DFT results

We ran HSE06 hybrid DFT on Sn on Ge's site next to interstitial H in zinc-blende SiGe [F-43m] (an ordered alloy) and found that its metastable (0/-1) defect level above the top of the valence band is 0.38 eV and its metastable (0/-1) defect level below the bottom of the conduction band is 0.71 eV. When Cl(O)-Ge(Zr) in monoclinic ZrO2 [P21/c] is calculated with HSE06 hybrid DFT, the metastable (+1/0) defect level above the top of the valence band is 4.11 eV, the metastable (+1/0) defect level below the bottom of the conduction band is 1.10 eV, the metastable (0/-1) defect level above the top of the valence band is 3.54 eV and the metastable (0/-1) defect level below the bottom of the conduction band is 1.66 eV. We ran PBE0 on Ga(Hf)-Ta(Hf) in HfZrO4 [Pc] (an ordered alloy) (remark: some electrons of Ga_Hf–Ta_Hf(-4) may be the host's own; the host may rearrange around Ga_Hf–Ta_Hf(-4)) and found that its metastable (-3/-4) defect level above the top of the valence band is 5.68 eV. When V(O)-V(Si) in sinoite (Si2N2O) is calculated with HSE06 hybrid DFT (remark: the host may rearrange around v_O–v_Si(+2); a lower state of v_O–v_Si(+2) may be missing), the metastable (+2/+1) defect level above the top of the valence band is 2.49 eV and the metastable (+2/+1) defect level below the bottom of the conduction band is 4.11 eV. When B(N)-Be(B) in hexagonal BN is calculated with r2SCAN meta-GGA (remark: B_N–Be_B(+3) may not be converged), the metastable (+3/+2) defect level above the top of the valence band is 0.82 eV. When Cd(Ga)-V(Ga) in hexagonal GaN is calculated with r2SCAN meta-GGA (remark: Cd_Ga–v_Ga(0) can rearrange into a lower defect; the host may rearrange around Cd_Ga–v_Ga(0); Cd_Ga–v_Ga can rearrange into a lower defect), the metastable (0/-1) defect level above the top of the valence band is 0.84 eV. When Na(Ca)-Y(Ca) in CaF2 [Fm-3m] is calculated with HSE06 hybrid DFT, the metastable (0/-1) defect level above the top of the valence band is 9.37 eV and the metastable (0/-1) defect level below the bottom of the conduction band is 0.08 eV. We ran HSE06 hybrid DFT on Ga(i) in beta-Ga2O3 [C2/m] and found that its metastable (+3/+2) defect level above the top of the valence band is 3.62 eV, its metastable (+3/+2) defect level below the bottom of the conduction band is 0.56 eV, its metastable (+2/+1) defect level above the top of the valence band is 3.51 eV and its metastable (+2/+1) defect level below the bottom of the conduction band is 0.67 eV. When Sr(Hf)-Sr(Hf) in HfO2 [Pca21] is calculated with r2SCAN meta-GGA, the metastable (+1/0) defect level above the top of the valence band is -0.35 eV, the metastable (-2/-3) defect level above the top of the valence band is 0.88 eV and the metastable (-3/-4) defect level above the top of the valence band is 0.88 eV. When Zr on Sc's site next to Zr on Sc's site in cubic Sc2O3 [Ia-3] is calculated with r2SCAN meta-GGA, the metastable (+2/+1) defect level above the top of the valence band is 3.95 eV and the metastable (+1/0) defect level above the top of the valence band is 3.92 eV. We ran r2SCAN meta-GGA on Al(Si)-La(Zr) in zircon (ZrSiO4) and found that its metastable (0/-1) defect level above the top of the valence band is 0.11 eV. When Ga on Ge's site next to a vacancy of O in rutile GeO2 [P42/mnm] is calculated with r2SCAN meta-GGA, the metastable (+1/0) defect level above the top of the valence band is 2.15 eV and the metastable (0/-1) defect level above the top of the valence band is 1.86 eV.